Calculated properties

Sc4PtNi2Sn [R-3m] was studied in vdW-DF2, where its cell volume (hexagonal axes) equals 459.4 Å³ and its number of atoms in the cell equals 24.
Within r2SCAN-L, LaHfNi [P4/nmm] is found to have a cell volume (6 atoms) of 137.4 Å³.
Within MACE-MPA-0 (machine-learned potential), Cd2HgMg2S5 [R3m] is found to have a cell volume (hexagonal axes) of 755.9 Å³ and a number of formula units Z of 3.
Within HSE, Lu6WO12 [R-3] is found to have a cell volume (hexagonal axes, 57 atoms) of 733.6 Å³.
Rb5Ti3ON5 [Ima2] was studied in r2SCANh, where its cell volume (Z = 4) equals 1154 Å³.
Within r2SCAN+rVV10, RbKAuP [P21/m] is found to have a cell volume (Z = 2) of 230.2 Å³.
CsCu2VBr8 [C2/m] was studied in r2SCAN+rVV10, where its cell volume (24 atoms) equals 711.4 Å³.
Within GGA-PBEsol, Lu2TiNbO7 [Cm] is found to have a cell volume of 320.8 Å³, a number of atoms in the cell of 22 and a volume per atom of 14.58 Å³.